When Al2PtRh (space group P4/mmm) is calculated with PBEsol+DMFT, the linear specific heat coefficient γ is 2.408 mJ/(mol K²).
When copper metaborate (CuB2O4) (space group I-42d) is calculated with r2SCAN, the constant-volume heat capacity (Cv, 50 K) is 6.3 J/(mol K), the constant-volume heat capacity (Cv, 100 K) is 24.5 J/(mol K), the constant-volume heat capacity (Cv, 200 K) is 60.9 J/(mol K), the constant-volume heat capacity (Cv, 298 K) is 91.7 J/(mol K), the constant-volume heat capacity (Cv, 600 K) is 141.4 J/(mol K) and the constant-volume heat capacity (Cv, 1000 K) is 161.0 J/(mol K).